First-principles data

Within r2SCAN+rVV10, LaSb2P (Pm) is found to have a La 5d partial density of states at the Fermi level per eV per La atom of 0.003, a La 4f partial density of states at the Fermi level per eV per La atom of 0.003, a Sb 5s partial density of states at the Fermi level per eV per Sb atom of 0.002, a Sb 5p partial density of states at the Fermi level per eV per Sb atom of 0.018 and a P 3p partial density of states at the Fermi level per eV per P atom of 0.001. Within r2SCAN meta-GGA, Ti2Rh3Zn2 intermetallic (No. 12) is found to have a Ti 3d partial density of states at the Fermi level per eV per Ti atom of 0.52, a Rh 4d partial density of states at the Fermi level per eV per Rh atom of 0.25 and a Zn 3d partial density of states at the Fermi level per eV per Zn atom of 0.008. Within r2SCAN meta-GGA, La4MgRu intermetallic (No. 216) is found to have a La 5d partial density of states at the Fermi level per eV per La atom of 1.01, a La 4f partial density of states at the Fermi level per eV per La atom of 0.078 and a Ru 4d partial density of states at the Fermi level per eV per Ru atom of 0.34. Zr6BP2 (No. 189) was studied in r2SCAN meta-GGA, where its Zr 4d partial density of states at the Fermi level per eV per Zr atom equals 0.29, its B 2p partial density of states at the Fermi level per eV per B atom equals 0.037 and its P 3p partial density of states at the Fermi level per eV per P atom equals 0.030.